Calculated properties

hexagonal BaPtP (P6̄m2)
functional: DFT (PBEsol)
formation energy: -1.07 eV/atom

hexagonal lanthanum oxysulphide (P3̄m1), +4.5% biaxial strain in the (0001) plane
functional: DFT (PBEsol)
lattice constant a: 4.196 Å
lattice constant c: 6.599 Å
density: 5.641 g/cm³
mean distance to the nearest neighbour: 2.457 Å
shortest distance from La to its first shell of neighbours: 2.310 Å
longest distance from La to its first shell of neighbours: 2.496 Å
experiment: unstrained La2O2S (Ce2O2S type, P-3m1): a = 4.04, c = 6.89 Å; unstrained La2O2S (hexagonal, P-3m1): density = 5.81 g/cm³

Ruddlesden-Popper Sr₂CoO₄
functional: r2SCAN meta-GGA
density: 5.58 g/cm³
energy above competing phases: 9 meV/atom
cohesive energy: 5.11 eV/atom
states at Fermi level: 0.16 per eV per atom

trigonal ZrNbN (P3m1)
functional: DFT (PBEsol)
calculated band gap: 0.00 eV